We ran r2SCAN on Sr₃NiCu₂ (#164) and found that its cell volume (12 atoms) is 364.3 Å³.
When Zr2GeSiTe8 (Pmmm) is calculated with PET-OMAD-S (machine-learned potential), the cell volume is 364.6 Å³ and the number of atoms in the cell is 12.